First-principles data

Calculations on Ba2BiPuO6 (C2/m) with r2SCAN shifted to the HSE06 gap yield a calculated onset above band gap of 0.52 eV, an onset of direct absorption at 10 per μm of 3.08 eV, a direct absorption at 589 nm of 0.00 per μm and an efficiency of an ideal solar cell 0.5 μm thick by direct absorption of 8.0 %.
With r2SCAN+rVV10 shifted to the HSE06 gap, we obtain for monoclinic NdLaNa₂Se₄ (P2/m) (remark: 4f levels left out) a calculated onset above band gap of 0.60 eV, an onset of direct absorption at 10 per μm of 3.33 eV, a direct absorption at 589 nm of 0.00 per μm and an efficiency of an ideal solar cell 0.5 μm thick by direct absorption of 2.7 %.
Calculations on monoclinic Fe₂PoCl₈ (C2/m) with r2SCAN+U+rVV10 shifted to the HSE06 gap yield a calculated onset above band gap of 0.09 eV, an onset of direct absorption at 10 per μm of 3.40 eV, a direct absorption at 589 nm of 0.00 per μm and an efficiency of an ideal solar cell 0.5 μm thick by direct absorption of 11.5 %.
With r2SCAN shifted to the HSE06 gap, we obtain for monoclinic Tc₂RbCs₃O₈ (C2/m) a calculated onset above band gap of 0.08 eV, an onset of direct absorption at 10 per μm of 5.34 eV, a direct absorption at 589 nm of 0.016 per μm and an efficiency of an ideal solar cell 0.5 μm thick by direct absorption of 13.6 %.
Calculations on orthorhombic VBa₂Se₃F₂ (Pnma) with r2SCAN shifted to the HSE06 gap yield a calculated onset above band gap of 0.05 eV, an onset of direct absorption at 10 per μm of 2.77 eV, a direct absorption at 589 nm of 1.6 per μm and an efficiency of an ideal solar cell 0.5 μm thick by direct absorption of 13.3 %.
Calculations on monoclinic VInMgCl₆ (C2) with r2SCAN+U+rVV10 shifted to the HSE06 gap yield a calculated onset above band gap of 0.21 eV, an onset of direct absorption at 10 per μm of 1.99 eV, a direct absorption at 589 nm of 16 per μm and an efficiency of an ideal solar cell 0.5 μm thick by direct absorption of 20.6 %.
With r2SCAN+rVV10 shifted to the HSE06 gap, we obtain for monoclinic Ca₆Te₅Se (C2/m) a calculated onset above band gap of 1.00 eV, an onset of direct absorption at 10 per μm of 3.51 eV, a direct absorption at 589 nm of 0.00 per μm and an efficiency of an ideal solar cell 0.5 μm thick by direct absorption of 1.7 %.
With r2SCAN+rVV10 shifted to the HSE06 gap, we obtain for rhombohedral MgAsSe₃ (R-3) a calculated onset above band gap of 0.27 eV, an onset of direct absorption at 10 per μm of 2.71 eV, a direct absorption at 589 nm of 0.00 per μm and an efficiency of an ideal solar cell 0.5 μm thick by direct absorption of 10.7 %.
With r2SCAN shifted to the HSE06 gap, we obtain for monoclinic HfInCuS₃ (P2₁/m) a calculated onset above band gap of 0.43 eV, an onset of direct absorption at 10 per μm of 2.78 eV, a direct absorption at 589 nm of 1.9 per μm and an efficiency of an ideal solar cell 0.5 μm thick by direct absorption of 18.4 %.
Calculations on orthorhombic MoK₂RbO₄ (Fmm2) with r2SCAN+U shifted to the HSE06 gap yield a calculated onset above band gap of 0.57 eV, an onset of direct absorption at 10 per μm of 5.18 eV, a direct absorption at 589 nm of 0.00 per μm and an efficiency of an ideal solar cell 0.5 μm thick by direct absorption of 10.6 %.
With r2SCAN+U shifted to the HSE06 gap, we obtain for Bi2FeTiO6 (Pm) a calculated onset above band gap of 0.90 eV, an onset of direct absorption at 10 per μm of 3.97 eV, a direct absorption at 589 nm of 0.26 per μm and an efficiency of an ideal solar cell 0.5 μm thick by direct absorption of 10.3 %.
With r2SCAN+rVV10 shifted to the HSE06 gap, we obtain for orthorhombic CrO₃ (Pnma) a calculated onset above band gap of 0.33 eV, an onset of direct absorption at 10 per μm of 3.55 eV, a direct absorption at 589 nm of 0.00 per μm and an efficiency of an ideal solar cell 0.5 μm thick by direct absorption of 4.2 %.
With r2SCAN shifted to the HSE06 gap, we obtain for monoclinic PuU₂Na₃N₆ (C2/m) a calculated onset above band gap of 0.00 eV, an onset of direct absorption at 10 per μm of 2.08 eV, a direct absorption at 589 nm of 14 per μm and an efficiency of an ideal solar cell 0.5 μm thick by direct absorption of 21.3 %.
Calculations on Ac2NiMnO6 (C2/m) with r2SCAN+U shifted to the HSE06 gap yield a calculated onset above band gap of 0.93 eV, an onset of direct absorption at 10 per μm of 3.36 eV, a direct absorption at 589 nm of 0.00 per μm and an efficiency of an ideal solar cell 0.5 μm thick by direct absorption of 1.5 %.
With r2SCAN shifted to the HSE06 gap+SOC, we obtain for tetragonal PbKRbBr₄ (I4mm) a calculated onset above band gap of 0.00 eV, an onset of direct absorption at 10 per μm of 3.18 eV, a direct absorption at 589 nm of 5.4 per μm and an efficiency of an ideal solar cell 0.5 μm thick by direct absorption of 25.2 %.
With r2SCAN shifted to the HSE06 gap, we obtain for Cs3RbZn2Ge2 (Pm) a calculated onset above band gap of 0.13 eV, an onset of direct absorption at 10 per μm of 1.54 eV, a direct absorption at 589 nm of 34 per μm and an efficiency of an ideal solar cell 0.5 μm thick by direct absorption of 24.8 %.